Calculated properties

r²SCAN+D3(BJ) run on tetragonal YSi₂ finished: volume of the conventional unit cell = 226.1 Å³, number of atoms in the cell = 12
r²SCAN+rVV10 run on monoclinic UAs₂O₆ (C2/m) finished: conventional cell volume = 245.2 Å³, number of formula units Z = 2